Simulation summary

BaAg2GeSeS3 [P1], electrons
functional: r2SCAN + SOC
remark: The undoped crystal's own electrons and holes change the coefficient by 10 μV/K or more up to 10¹⁸ per cm³ at 900 K, and the second set's often at heavier doping and lower temperature too. Those values hang on the gap, and on giving electrons and holes the same relaxation time. r2SCAN usually makes a gap too narrow. HSE06 gives these bands a gap of 1.46 eV
highest power factor over relaxation time (300 K): 4.9 ×10¹⁰ W/(m K² s)
highest power factor over relaxation time (600 K): 14 ×10¹⁰ W/(m K² s)
highest power factor over relaxation time (900 K): 25 ×10¹⁰ W/(m K² s)

β-Dy
functional: r²SCAN
colour CIELAB (L*): 73
colour CIELAB (a*): 1
colour CIELAB (b*): -4
colour CIELAB (C*): 4

AlCu2Ca2 [C2/c, monoclinic]
functional: r²SCAN
mean Bader charge (Ca): 1.32 e
mean Bader charge (Cu): -1.33 e
mean Bader charge (Al): 0.02 e

GaRbCl3 [C2/m, monoclinic]
functional: r2SCAN+D3(BJ)-ATM
mean electronic relative permittivity: 2.523
long-wavelength refractive index (mean over directions): 1.588